r2SCAN+rVV10 predicts that the InOBr/WSi2N4 vdW heterojunction has an adhesion energy of 14.1 meV/Å², an interlayer separation of 3.36 Å and a dipole-induced potential step at the interface of 0.0540 eV.
r2SCAN+rVV10 predicts that Mo0.5W0.5Te2 on MoS2 has an adhesion energy of 17.61 meV/Å², an interlayer separation of 3.631 Å and a dipole-induced potential step at the interface of -0.111 eV.
r2SCAN+rVV10 gives the HgI2/In2Se3-tet vdW heterojunction an adhesion energy of 9.15 meV/Å², an interlayer separation of 3.61 Å and a dipole-induced potential step at the interface of 0.0180 eV.
r2SCAN+rVV10 predicts that the BiITe/WS2 vdW heterojunction has an adhesion energy of 14.05 meV/Å² and an interlayer separation of 3.562 Å.
r2SCAN+rVV10 predicts that WSeTe on PdS2 has an adhesion energy of 16.97 meV/Å², an interlayer separation of 3.503 Å and a dipole-induced potential step at the interface of -0.087 eV.
r2SCAN+rVV10 predicts that the MoTe2/MoSe2 vdW heterojunction has an adhesion energy of 17.3 meV/Å², an interlayer separation of 3.70 Å and a dipole-induced potential step at the interface of -0.0872 eV.
r2SCAN+rVV10 predicts that the BiOI/SnSb2Te4 vdW heterojunction has an adhesion energy of 12.7 meV/Å² and an interlayer separation of 3.73 Å.
r2SCAN+rVV10 predicts that the GeBi2Te4/CdI2 vdW heterojunction has an adhesion energy of 11.22 meV/Å² and an interlayer separation of 3.768 Å.
r2SCAN+rVV10 gives WSi2N4 on GaTe an adhesion energy of 15.9 meV/Å², an interlayer separation of 3.64 Å and a dipole-induced potential step at the interface of -0.111 eV.